Calculated properties

formula  symmetry  method  remark  result
tetragonal PtNi2CuCo4  P4mm, #99  r2SCAN  another spin order may be lower  net moment 9.40 μB/formula unit
C12H22Cl2CoN2O12  P-1  r2SCAN+U+rVV10  -  total spin moment 3.00 μB/formula unit